{"compound": "Mg2ZrMnN4", "space_group": "P2/m", "method": "PBEsol+SOC", "magnetic moment per atom [Bohr magnetons per atom]": 0.38}
{"compound": "B2 TiCo", "system": "applied [001]–[110] shear of +6.75%", "method": "PBEsol", "magnetic moment per atom [Bohr magnetons per atom]": 0.38}
{"compound": "Fe₃GaSi₂", "space_group": "No. 191", "method": "r2SCAN", "magnetic moment per atom [Bohr magnetons per atom]": 0.84}
{"compound": "MnIr₄Al₅", "space_group": "No. 123", "method": "r2SCAN", "magnetic moment per atom [Bohr magnetons per atom]": 0.00}
{"compound": "MgTi₂Pt₂", "space_group": "No. 71", "system": "cell parameters taken from MgSc₂Pt₂", "method": "WC", "magnetic moment per atom [Bohr magnetons per atom]": 0.20}
{"compound": "V17Mn3Si12", "space_group": "Amm2", "method": "r2SCAN", "magnetic moment per atom [Bohr magnetons per atom]": 0.15}
{"compound": "Ba₃PbO₅", "space_group": "No. 130", "method": "r²SCAN+rVV10", "magnetic moment per atom [Bohr magnetons per atom]": 0.00}
{"compound": "KAl₂Br₈", "space_group": "No. 2", "method": "r²SCAN+rVV10", "magnetic moment per atom [Bohr magnetons per atom]": 0.00}
{"compound": "TlAgHgSe3", "space_group": "Cm", "method": "HSE06", "magnetic moment per atom [Bohr magnetons per atom]": 0.00}
{"compound": "NpFe₂", "space_group": "No. 227", "expt.": "saturation moment per atom = 0.867 μB (cubic Laves phase (MgCu2 type), magnetization)", "method": "PBEsol", "magnetic moment per atom [Bohr magnetons per atom]": 0.31}
{"compound": "Ti₆CoRh₅", "space_group": "No. 65", "method": "r2SCAN", "magnetic moment per atom [Bohr magnetons per atom]": 0.00}
{"compound": "SiO2", "space_group": "P213", "method": "r²SCAN0", "magnetic moment per atom [Bohr magnetons per atom]": 0.00}
{"compound": "LuVPO", "space_group": "No. 51", "system": "+1% (100) biaxial strain", "method": "PBEsol", "magnetic moment per atom [Bohr magnetons per atom]": 0.00}
{"compound": "LiRhCdSn", "space_group": "No. 166", "method": "r²SCAN+rVV10", "magnetic moment per atom [Bohr magnetons per atom]": 0.00}
{"compound": "Ti₄CoIr", "space_group": "No. 65", "method": "r2SCAN", "remark": "the magnetic order is undecided", "magnetic moment per atom [Bohr magnetons per atom]": 0.00}
{"compound": "Mn₇RuO₁₆", "space_group": "No. 65", "method": "r²SCAN+U", "remark": "the magnetic order is undecided", "magnetic moment per atom [Bohr magnetons per atom]": 0.04}
{"compound": "Rb₂BeMnS₄", "space_group": "No. 70", "method": "r²SCAN+rVV10", "magnetic moment per atom [Bohr magnetons per atom]": 0.00}
{"compound": "Ag₃ReBr₈", "space_group": "No. 21", "method": "r²SCAN+rVV10", "magnetic moment per atom [Bohr magnetons per atom]": 0.00}
{"compound": "HfVI₆", "space_group": "No. 162", "method": "r²SCAN+D3(BJ)", "remark": "not the ground state", "magnetic moment per atom [Bohr magnetons per atom]": 0.38}
{"compound": "ErZrBi", "space_group": "No. 129", "method": "PBEsol", "remark": "doubtful: the cells may be in different spin or electronic states, so their differences needn't come from the stated change", "magnetic moment per atom [Bohr magnetons per atom]": 0.80}
{"compound": "Ca2Ga2SeS4", "space_group": "P-3m1", "method": "r²SCAN+rVV10", "magnetic moment per atom [Bohr magnetons per atom]": 0.00}
{"compound": "Mn₂RhO₆", "space_group": "No. 162", "method": "r²SCAN+U+rVV10", "magnetic moment per atom [Bohr magnetons per atom]": 0.56}
{"compound": "copper(II) tungstate (CuWO₄)", "space_group": "No. 2", "method": "r2SCAN", "magnetic moment per atom [Bohr magnetons per atom]": 0.00}
{"compound": "Sr₂Rh₃Ir₂B₄", "space_group": "No. 69", "method": "r2SCAN", "magnetic moment per atom [Bohr magnetons per atom]": 0.00}
{"compound": "Cu₂CdO₃", "space_group": "No. 59", "method": "r2SCAN", "magnetic moment per atom [Bohr magnetons per atom]": 0.00}
{"compound": "Y₃ZnIn₃", "space_group": "No. 12", "method": "r2SCAN", "magnetic moment per atom [Bohr magnetons per atom]": 0.10}
{"compound": "BaCr₂S₅", "space_group": "No. 227", "method": "r2SCAN", "magnetic moment per atom [Bohr magnetons per atom]": 0.50}
{"compound": "NaBa₃PdO₆", "space_group": "No. 167", "method": "r2SCAN", "magnetic moment per atom [Bohr magnetons per atom]": 0.09}
{"compound": "Sc₂TaC₂", "space_group": "No. 164", "method": "r²SCAN+D4", "magnetic moment per atom [Bohr magnetons per atom]": 0.00}
{"compound": "AuCoF₆", "space_group": "No. 2", "system": "ultrathin sheet, 2L", "method": "r²SCAN+rVV10", "magnetic moment per atom [Bohr magnetons per atom]": 0.50}
{"compound": "V₃GaC", "space_group": "No. 63", "method": "r2SCAN", "magnetic moment per atom [Bohr magnetons per atom]": 0.00}
{"compound": "HfMnRh2", "space_group": "Fm-3m", "method": "r2SCAN", "magnetic moment per atom [Bohr magnetons per atom]": 1.21}